We ran DFT-r2SCAN on Ba6Sr3Pt (#63) and found that its V/N is 58.0 Å^3/atom.